Computed values

r2SCAN+D3(BJ)-ATM predicts that CdPd2Ti (P4/mmm, #123) has a cell volume V of 65.22 Å³, a number of formula units Z of 1 and a volume per atom of 16.30 Å³.

HSE06 gives Cu6PtCo5 (P-62m, #189) (remark: doubtful) a volume of the unit cell (12 atoms) of 148.1 Å³.

r2SCAN gives Al4Ge3 (Amm2) a conventional cell volume (154 atoms) of 2920 Å³.

MACE-MPA-0 (machine-learned potential) predicts that CrMoB8 (P-1, #2) has a unit cell volume (Z = 1) of 80.82 Å³.